Simulation summary

We ran the Boltzmann equation for a metal (r2SCAN, scaled by Ziman's formula, with PBEsol's spin-orbit correction) on SnGaO2 (space group R-3m) and found that its phonon contribution to the resistivity at 77 K from Ziman's formula with the r2SCAN functional and any spin-orbit coupling (SOC) correction is 1.44 μΩ·cm.